{"compound": "Sr6ZrO8", "space_group": "Fm-3m, #225", "method": "HSE06", "unit cell volume [Å³]": 1039, "number of atoms in the cell": 60, "volume per atom [Å³]": 17.32}
{"compound": "perovskite DyVO3", "method": "r2SCAN", "unit cell volume [Å³]": 223.6, "number of formula units Z": 4}
{"compound": "TiMn6Al5", "space_group": "Immm", "method": "r2SCAN", "unit cell volume [Å³]": 342.5, "number of atoms in the cell": 24}
{"compound": "NaInO", "space_group": "F-43m, #216", "method": "SevenNet-0 (machine-learned potential)", "unit cell volume [Å³]": 228.9, "number of formula units Z": 4, "volume per atom [Å³]": 19.08}
{"compound": "CoFe", "space_group": "Pm-3m", "method": "PBEsol", "unit cell volume (2 atoms) [Å³]": 21.89}
{"compound": "BiSbTe2O7", "space_group": "C2", "method": "r2SCAN", "unit cell volume (Z = 2) [Å³]": 364.0, "volume per atom [Å³]": 16.54}
{"compound": "wurtzite CdO", "space_group": "P63mc", "method": "AM05", "unit cell volume (Z = 2) [Å³]": 65.51, "volume per atom [Å³]": 16.38}
{"compound": "V2BC", "space_group": "Cmcm, #63", "method": "PBEsol", "unit cell volume [Å³]": 143.0, "number of atoms in the cell": 16}
{"compound": "C17H10Br2O4S", "space_group": "P-1, #2", "method": "r2SCAN+rVV10", "unit cell volume [Å³]": 783.4, "number of formula units Z": 2}
{"compound": "PdAuIn4", "space_group": "P4/mmm, #123", "method": "MS-PBEl", "unit cell volume (Z = 1) [Å³]": 135.4}
{"compound": "CoAu2CuIn2", "space_group": "P3m1", "method": "PBEsol", "unit cell volume (6 atoms) [Å³]": 96.91}
{"compound": "Ni4ZnGa", "space_group": "C2/m, #12", "method": "r2SCAN", "unit cell volume (Z = 2) [Å³]": 135.2}
{"compound": "CaCu", "space_group": "R-3m, #166", "method": "vdW-DF2", "unit cell volume (hexagonal axes, Z = 6) [Å³]": 331.4, "volume per atom [Å³]": 27.62}
{"compound": "hcp Rh", "method": "LDA", "unit cell volume [Å³]": 26.65, "number of atoms in the cell": 2}
{"compound": "C6Cl2N2S4", "space_group": "P21/c", "method": "rVV10", "unit cell volume [Å³]": 461.8, "number of formula units Z": 2, "volume per atom [Å³]": 16.49}
{"compound": "Ni7As2Te", "space_group": "I4/mmm, #139", "method": "r2SCAN", "unit cell volume [Å³]": 261.0, "number of formula units Z": 2}
{"compound": "LiTiVO4", "space_group": "Imma, #74", "method": "r2SCAN+U+rVV10", "unit cell volume (28 atoms) [Å³]": 290.4, "volume per atom [Å³]": 10.37}
{"compound": "ScZrNi2", "space_group": "Fm-3m", "method": "PBEsol", "unit cell volume (16 atoms) [Å³]": 249.3}
{"compound": "In2TeS", "space_group": "R-3m, #166", "method": "PBEsol", "unit cell volume (hexagonal axes) [Å³]": 301.9, "number of formula units Z": 3, "volume per atom [Å³]": 25.16}
{"compound": "Ba2SrCl6", "space_group": "P-62m, #189", "method": "PBEsol", "unit cell volume [Å³]": 241.0, "number of formula units Z": 1, "volume per atom [Å³]": 26.78}
{"compound": "Cs6PbS4", "space_group": "P63mc", "method": "r2SCAN+rVV10", "unit cell volume [Å³]": 865.7, "number of formula units Z": 2}
{"compound": "Dy4FeBi2", "space_group": "I-42d, #122", "method": "PBE", "unit cell volume (28 atoms) [Å³]": 763.3}
{"compound": "GeSb2Se5", "space_group": "P-1", "method": "HSE06+D3", "unit cell volume (Z = 2) [Å³]": 411.2}
{"compound": "Y2NiZn", "space_group": "P4/mmm, #123", "method": "r2SCAN", "unit cell volume (4 atoms) [Å³]": 83.22}